Calculated properties

crystal & space group & system & method & remark & result \\
\hline
monoclinic O2Zr & P21/c & Sr-Ga pair (SrZr–GaZr) & PBE0 & the host may rearrange around Ga_Zr–Sr_Zr(0); the host may rearrange around Sr_Zr(0) & binding energy (positive if they attract) (Ga_Zr(0) + Sr_Zr(0) → Ga_Zr–Sr_Zr(0)) 1.28 eV \\
monoclinic HfO2 & P21/c & In on Hf's site next to Si on Hf's site & HSE06 & some electrons of In_Hf–Si_Hf(-2) may be the host's own & binding energy (positive if they attract) (In_Hf(-1) + Si_Hf(-1) → In_Hf–Si_Hf(-2)) 0.15 eV \\
α-quartz O2Si & P3221 & H-vacancy pair (H_{i}–V_{O}) & PBE0 & v_O–H_i(+3) is lower with its parts further apart; v_O–H_i(+3) may not be converged & binding energy (positive if they attract) (v_O(+2) + H_i(+1) → v_O–H_i(+3)) -1.66 eV \\
wurtzite GaN & P63mc & B on Ga's site next to O on N's site & r2SCAN & - & binding energy (positive if they attract) (B_Ga(0) + O_N(+1) → B_Ga–O_N(+1)) 0.51 eV \\